First-principles data

According to r2SCAN, carlfriesite (CaTe<sub>3</sub>O<sub>8</sub>) has a heat capacity C<sub>v</sub> at 50 K of 35 J/(mol K), a heat capacity C<sub>v</sub> at 100 K of 94 J/(mol K), a heat capacity C<sub>v</sub> at 200 K of 180 J/(mol K), a heat capacity C<sub>v</sub> at 298 K of 228 J/(mol K), a heat capacity C<sub>v</sub> at 600 K of 277 J/(mol K) and a heat capacity C<sub>v</sub> at 1000 K of 290 J/(mol K).
According to r²SCAN, harmonic, WB [Pnma] has an edge wavenumber ratio ν<sub>high</sub>/ν<sub>low</sub> for the first gap in the r2SCAN lattice vibration spectrum (1 in the absence of a gap) of 2.28, an E<sub>ZPE</sub> (r2SCAN) of 67.6 meV per atom and a vibrational contribution to the entropy at 298 K using the r²SCAN functional of 42.2 J/(mol K). Experimentally, WB (tetragonal, I41/amd) has a standard entropy of 33.1 J/(mol K) (298 K).
At the PBEsol+DMFT level, monoclinic NbIr (001) [P2<sub>1</sub>/m] (4.9 Å film) shows a coefficient of the T-linear term in the electronic heat capacity of 3.572 mJ/(mol K²).
According to r2SCAN, monoclinic Ti<sub>2</sub>Ir<sub>3</sub>Zn<sub>2</sub> [C2/m] has an energy above the convex hull of 95 meV per atom, a cohesive energy E<sub>c</sub> of 5.48 eV/atom, a DOS at the Fermi level of 0.45 per eV per atom, a γ<sub>bare</sub> of 7.42 mJ/(mol K²), a volumetric mass density of 12.84 g cm⁻³ and a formation energy with SOC of -0.654 eV/atom.
According to PBEsol+DMFT, hexagonal Zr<sub>6</sub>MnInBi [P-6] has a coefficient of the T-linear term in the electronic heat capacity of 28.449 mJ/(mol K²).
At the r2SCAN level, trigonal La<sub>2</sub>Au<sub>4</sub>ZnSn [P-3m1] shows an energy above the convex hull of 59 meV per atom, a cohesive energy E<sub>c</sub> of 4.02 eV/atom, a DOS at the Fermi level of 0.72 per eV per atom, a γ<sub>bare</sub> of 13.52 mJ/(mol K²), a volumetric mass density of 11.17 g cm⁻³ and a formation energy with SOC of -0.743 eV/atom.
According to PBEsol+DMFT, trigonal Pt<sub>7</sub>Pd<sub>2</sub> (0001) [P-31m] (6.8 Å film) has a coefficient of the T-linear term in the electronic heat capacity of 61.047 mJ/(mol K²).
According to r²SCAN, harmonic, orthorhombic Cs<sub>2</sub>HfS<sub>3</sub> [Cmcm] has an edge wavenumber ratio ν<sub>high</sub>/ν<sub>low</sub> for the first gap in the r2SCAN lattice vibration spectrum (1 in the absence of a gap) of 1.13, an E<sub>ZPE</sub> (r2SCAN) of 27.2 meV per atom and a vibrational contribution to the entropy at 298 K using the r²SCAN functional of 255.0 J/(mol K).
At the r²SCAN+rVV10 level, hexagonal SrCuBi [P-6m2] shows an energy above the convex hull of 81 meV per atom, a cohesive energy E<sub>c</sub> of 3.47 eV/atom, a DOS at the Fermi level of 0.21 per eV per atom, a γ<sub>bare</sub> of 1.50 mJ/(mol K²), a volumetric mass density of 7.23 g cm⁻³ and a formation energy with SOC of -0.576 eV/atom.
According to PET-OMAD-S (machine-learned potential), In4Bi3P [P-43m] has a mean coefficient of linear thermal expansion at T = 300 K of 2.319 10⁻⁶/K, a mean Gruneisen parameter ⟨γ⟩ (300 K) of 0.241, a C<sub>p</sub> at 300 K of 192.96 J/(mol K) and an entropy S at T = 298.15 K of 382.80 J/(mol K).
At the PET-OMAD-S (machine-learned potential) level, BaAs [P-6m2] shows a min. optical phonon freq. at Γ (imag. as negative) of 82.64 cm-1, a mean coefficient of linear thermal expansion at T = 300 K of 14.74 10⁻⁶/K, an in-plane (⊥ c) coefficient of linear thermal expansion at 300 K of 13.61 10⁻⁶/K, a linear thermal expansion coefficient parallel to the c axis at 300 K of 17.02 10⁻⁶/K, a mean Gruneisen parameter ⟨γ⟩ (300 K) of 1.157 and a C<sub>p</sub> at 300 K of 49.54 J/(mol K).
According to PBEsol+DMFT, trigonal NbPt<sub>4</sub>S<sub>6</sub>Se<sub>4</sub> [P3m1] (+0.8% uniaxial strain along [11-20]) has a coefficient of the T-linear term in the electronic heat capacity of 8.85 mJ/(mol K²).
At the r2SCAN level, CaMgPd2 [P4/mmm] shows an energy above the convex hull of 50 meV per atom, a cohesive energy E<sub>c</sub> of 3.64 eV/atom, a DOS at the Fermi level of 0.39 per eV per atom, a γ<sub>bare</sub> of 3.64 mJ/(mol K²) and a volumetric mass density of 6.22 g cm⁻³.
According to r2SCAN, CaMg(PO4)F [C2/c] has a heat capacity C<sub>v</sub> at 50 K of 17.6 J/(mol K), a heat capacity C<sub>v</sub> at 100 K of 53.6 J/(mol K), a heat capacity C<sub>v</sub> at 200 K of 107.2 J/(mol K), a heat capacity C<sub>v</sub> at 298 K of 137.6 J/(mol K), a heat capacity C<sub>v</sub> at 600 K of 176.8 J/(mol K) and a heat capacity C<sub>v</sub> at 1000 K of 190.4 J/(mol K).
At the r2SCAN level, orthorhombic VFe<sub>2</sub>Ir<sub>5</sub> [Fmm2] shows an energy above the convex hull of 107 meV per atom, a cohesive energy E<sub>c</sub> of 6.47 eV/atom, a DOS at the Fermi level of 0.71 per eV per atom, a γ<sub>bare</sub> of 13.28 mJ/(mol K²), a volumetric mass density of 17.2 g cm⁻³ and a formation energy with SOC of -0.273 eV/atom.
At the r2SCAN level, Co3Ni8 [C2/m] shows an energy above the convex hull of 10 meV per atom, a cohesive energy E<sub>c</sub> of 4.68 eV/atom, a DOS at the Fermi level of 0.84 per eV per atom, a γ<sub>bare</sub> of 21.8 mJ/(mol K²) and a volumetric mass density of 9.23 g cm⁻³.
According to r2SCAN, tetragonal MgZn<sub>2</sub>F<sub>6</sub> [P4<sub>2</sub>/mnm] has a vibrational contribution to the entropy at 50 K of 10.8 J/(mol K), a vibrational contribution to the entropy at 100 K of 48.6 J/(mol K), a vibrational contribution to the entropy at 200 K of 135.0 J/(mol K), a vibrational contribution to the entropy at 298 K of 205.2 J/(mol K), a vibrational contribution to the entropy at 600 K of 348.3 J/(mol K) and a vibrational contribution to the entropy at 1000 K of 459.9 J/(mol K).
According to PBEsol+DMFT, trigonal Mn<sub>3</sub>Co<sub>4</sub>Pt<sub>3</sub> [P3m1] has a coefficient of the T-linear term in the electronic heat capacity of 132.6 mJ/(mol K²).
According to r2SCAN, cubic Ti<sub>3</sub>VRu<sub>4</sub> [Im-3m] has a mean coefficient of linear thermal expansion at T = 300 K of 6.642 10⁻⁶/K, a mean Gruneisen parameter ⟨γ⟩ (300 K) of 1.763, a C<sub>p</sub> at 300 K of 187.36 J/(mol K) and an entropy S at T = 298.15 K of 216.24 J/(mol K).
At the r²SCAN, harmonic, at constant volume level, trigonal Ti<sub>2</sub>Ag<sub>5</sub>B<sub>2</sub> [P-3m1] (element: Ag) shows an isochoric heat capacity at 298 K from r2SCAN harmonic lattice dynamics of 187.2 J/(mol K).
According to r2SCAN, tetragonal MgPt<sub>9</sub>Al<sub>2</sub> [P4/mmm] has an energy above the convex hull of 12 meV per atom, a cohesive energy E<sub>c</sub> of 5.69 eV/atom, a DOS at the Fermi level of 0.73 per eV per atom, a γ<sub>bare</sub> of 20.6 mJ/(mol K²), a volumetric mass density of 17.08 g cm⁻³ and a formation energy with SOC of -0.658 eV/atom.
At the r²SCAN+rVV10 level, tetragonal Eu<sub>4</sub>Sb<sub>2</sub>O [I4/mmm] shows an energy above the convex hull of 0.0 meV per atom, a cohesive energy E<sub>c</sub> of 4.42 eV/atom, a DOS at the Fermi level of 0.08 per eV per atom, a γ<sub>bare</sub> of 1.26 mJ/(mol K²), a volumetric mass density of 7.35 g cm⁻³ and a formation energy with SOC of -1.847 eV/atom.
At the r²SCAN+rVV10 level, amorphous In<sub>0.49</sub>Sn<sub>0.39</sub>Si<sub>0.12</sub>O<sub>1.755</sub> (remark: a learned potential made the glass) shows a lattice vibrational entropy at 300 K of 2.43 k_B per atom and a zero-point energy (ZPE) of 69.4 meV per atom.
At the first-order quasi-harmonic phonons in HSE06 (with r²SCAN's k-mesh correction) level, orthorhombic PbGa<sub>2</sub>O<sub>4</sub> [Ama2] shows a HSE06 bulk modulus (Reuss average) at 300 K of 58.8 GPa, a HSE06 average coefficient of linear thermal expansion between 300 and 1000 K of 7.4 10⁻⁶/K, an average linear thermal expansion coefficient at 300 K (HSE06) of 6.3 10⁻⁶/K, a mode-averaged Gruneisen parameter ⟨γ⟩ from HSE06 at T = 300 K of 0.54, an isobaric molar heat capacity at 300 K using the HSE06 hybrid functional of 136.5 J/(mol K) and an isochoric temperature derivative of pressure at 300 K from the HSE06 hybrid functional of 1.12 MPa/K.